Computed values

DFT-r2SCAN predicts that Cu2ZnIn (P4/mmm) has a L* of 88, an a* coordinate in CIELAB color space of 0.00, a b* value of -2 and a C*ab of 2. RPBE gives orthorhombic Cu2NiIn (010) (Pmmn, #59) (slab: large) a RPBE-calculated hydrogen adsorption energy ΔE_H* of -0.33 eV, a RPBE-calculated sulfur adsorption energy ΔE_S* of -1.23 eV and a DFT-RPBE ΔΔE_ads(H − S) of 0.90 eV. HSE06 with spin–orbit coupling gives free holes in rhombohedral Cu3VTeS3 (R3m, #160) a thermopower at 600 K for a doping level of 1e+18 cm⁻³ of 532 μV/K, a thermopower at 600 K for a doping level of 1e+19 cm⁻³ of 337 μV/K, a thermopower at 600 K for a doping level of 1e+20 cm⁻³ of 171 μV/K and a thermopower at 600 K for a doping level of 1e+21 cm⁻³ of 87 μV/K. DFT-r2SCAN gives KCu4(AsO4)3 (C2/c) a total magnetic moment per atom of 0.0 μ_B/atom.